r2SCAN + spin-orbit coupling run on MgCdZn2Se4 (magnesium cadmium zinc selenide) (space group I-42m, tetragonal), negative charge carriers (e⁻) finished: S (600 K, doping 1e+18 cm⁻³) = -343 μV K⁻¹, S (600 K, doping 1e+19 cm⁻³) = -162 μV K⁻¹, S (600 K, doping 1e+20 cm⁻³) = -50 μV K⁻¹
r²SCAN run on Na2ZnSiO4 (space group Pc, monoclinic) (remark: signs depend on the cell's orientation) finished: piezoelectric modulus e11 = -0.86 C m⁻², piezoelectric modulus e12 = 0.33 C m⁻², piezoelectric modulus e13 = 0.53 C m⁻², piezoelectric modulus e15 = 0.01 C m⁻², piezoelectric modulus e24 = -0.04 C m⁻², piezoelectric modulus e26 = 0.32 C m⁻²
r2SCAN+SOC run on CdY2Ag (space group P4/mmm), on the lattice of MgY2Ag finished: density of states within about 0.2 eV of the Fermi energy = 0.738 states/eV per atom, mean carrier speed at the Fermi energy = 3.866 10⁵ m/s
r²SCAN run on Mg2LaTaO6 (magnesium lanthanum tantalum oxide) (space group R-3, rhombohedral) finished: average volume per atom = 12.9 Å^3/atom
r²SCAN run on Mn2NiGe2 (manganese nickel germanide) (space group P-6m2, hexagonal) finished: highest magnetic moment on any atom = 3.63 μB, J_s = 0.00 T, absolute value of the spin polarization at E_F = 0.00 %, energetic preference for ferromagnetism over the lowest-lying alternative ordering = -41 meV per magnetic atom
r2SCAN + spin-orbit coupling run on BaLaAlO4 (barium lanthanum aluminum oxide) (space group P212121, orthorhombic), hole carriers finished: S (600 K, doping 1e+18 cm⁻³) = 808 μV K⁻¹, S (600 K, doping 1e+19 cm⁻³) = 610 μV K⁻¹, S (600 K, doping 1e+20 cm⁻³) = 411 μV K⁻¹, S (600 K, doping 1e+21 cm⁻³) = 213 μV K⁻¹
HSE06 + spin-orbit coupling run on Ba2Mg2As2O (space group C2/m), holes finished: S (300 K, doping 1e+18 cm⁻³) = 598 μV K⁻¹, S (300 K, doping 1e+19 cm⁻³) = 401 μV K⁻¹, S (300 K, doping 1e+20 cm⁻³) = 214 μV K⁻¹, S (300 K, doping 1e+21 cm⁻³) = 56 μV K⁻¹
r2SCAN + spin-orbit coupling run on Sb2S3 (space group C2/m), holes (remark: The undoped crystal's own electrons and holes change the coefficient by 10 μV/K or more up to 10¹⁸ per cm³ at 900 K, and the second set's often at heavier doping and lower temperature too. Those values hang on the gap, and on giving electrons and holes the same relaxation time. r2SCAN usually makes a gap too narrow. HSE06 gives these bands a gap of 1.55 eV) finished: S (900 K, doping 1e+18 cm⁻³) = 685 μV K⁻¹, S (900 K, doping 1e+19 cm⁻³) = 504 μV K⁻¹, S (900 K, doping 1e+20 cm⁻³) = 310 μV K⁻¹, S (900 K, doping 1e+21 cm⁻³) = 137 μV K⁻¹